DFT results

Ni2Mo5 (C2/m, #12), pressure: 3 GPa by r2SCAN meta-GGA → longest Mo bond length in the first coordination shell 2.954 Å, ΔV/V -1.179 %
Mo3WS2Te6 (Imm2, #44), (010)-plane biaxial strain: +1.5% by r2SCAN+rVV10 → longest Mo bond length in the first coordination shell 2.749 Å, (010) out-of-plane strain -0.787 %